Formula & Space group & Functional & Energy separation between the two highest valence bands [eV] \\
\hline
tetragonal GaSb & P4$_{2}$/mnm & r²SCAN+rVV10 & 0.00 \\
orthorhombic BeTe$_{2}$Zn & Pna2$_{1}$ & r²SCAN+rVV10 & 0.00 \\